DFT results

Sr7Ca (Fm-3m, No. 225) by r²SCAN -> plasma frequency 3.30 eV, rms Fermi velocity 5.85 ×10⁵ m/s, resistivity times mean free path 27.1 ×10⁻¹⁶ Ω m², spin polarisation of current 12 %
MnSbS2 (R-3m, No. 166) by r²SCAN -> width of hyperbolic range 0.00 eV, mean interband ε2 from 800 to 2500 nm 19
Sr7Bi3O2 (I4/mmm) by r²SCAN+rVV10 -> rms displacement along one axis at 0 K (Sr) 0.046 Å, rms displacement along one axis at 0 K (Bi) 0.036 Å, rms displacement along one axis at 0 K (O) 0.065 Å
MnCoGa2 (P4/mmm, No. 123) by r²SCAN -> mean interband ε2 from 800 to 2500 nm 22
Cr3GeC2 (P63/mmc) by r²SCAN -> absorption of a small sphere in water (400 to 700 nm) 14 μm²/μm³, absorption of a small sphere in water (700 to 1350 nm) 5.3 μm²/μm³
Sr2MgAu2 (C2/m) by r²SCAN -> resistivity times mean free path along worst axis 28.0 ×10⁻¹⁶ Ω m²
BaZr0.476Sn0.524O3 (Pm-3m, No. 221), random-alloy phase by r²SCAN -> mixing energy -15.3 meV/atom, interaction parameter -0.306 eV per shared site, density 6.68 g/cm³, volume above Vegard's law 0.0 %
Rb2CO3 (P2_1/c, No. 14) by r²SCAN -> mean on site force constant (Rb) 42 N/m, mean on site force constant (C) 853 N/m, mean on site force constant (O) 351 N/m
Ba2InReO6 (Fm-3m, No. 225) by r²SCAN -> shear modulus 61.1 GPa, Young's modulus 163 GPa, Poisson ratio 0.33, density 7.96 g/cm³, hydrostatic bulk modulus 160 GPa, universal anisotropy index 0.12
AuScSnTe3 (P2_1/m, No. 11) by r²SCAN+SOC (remark: The undoped crystal's own electrons and holes change the coefficient by 10 μV/K or more up to 10¹⁹ per cm³ at 600 K and up to 10²⁰ at 900 K, and the second set's often at heavier doping and lower temperature too. Those values hang on the gap, and on giving electrons and holes the same relaxation time. r2SCAN usually makes a gap too narrow. HSE06 gives these bands a gap of 0.54 eV) -> undoped Seebeck coefficient (best conducting, 300 K) -95 μV/K, undoped Seebeck coefficient (best conducting, 600 K) 188 μV/K, undoped Seebeck coefficient (best conducting, 900 K) 165 μV/K, undoped Seebeck coefficient (second, 300 K) 186 μV/K, undoped Seebeck coefficient (second, 600 K) -74 μV/K, undoped Seebeck coefficient (second, 900 K) -68 μV/K
K3Na2AlGe2S8 (C2, No. 5) by HSE -> theoretical least direct gap 3.83 eV
Zr3S2Se4 (R3, No. 146), uniaxial strain ε = -2% along [0001] by r²SCAN+D3(BJ) -> energy relative to the unstrained cell 1.244 meV/atom, uniaxial stress, positive in tension -0.847 GPa
Sr2Zr3O8 (C2/m, No. 12), strontium self-interstitial by r²SCAN with HSE06 band edges (remark: further charges may be stable) -> zero phonon line (hole capture at charge +1) 4.51 eV, relaxation energy (hole capture at charge +1) 1.01 eV, mean phonon energy (hole capture at charge +1) 63 meV, lower bound on the Huang Rhys factor (hole capture at charge +1) 16.2, classical barrier to nonradiative capture (hole capture at charge +1) 3.02 eV, emission peak if radiative (hole capture at charge +1) 3.50 eV
Pt4SeS3(102) (P-4m2, No. 115) by r²SCAN -> surface energy 0.88 J/m²
kieserite-type MgSeO4·H2O (C2/c) by r²SCAN -> theoretical band gap 4.56 eV
Ca(OH)2 (C2/c) by r²SCAN -> mean on site force constant (Ca) 139 N/m, mean on site force constant (O) 342 N/m, mean on site force constant (H) 278 N/m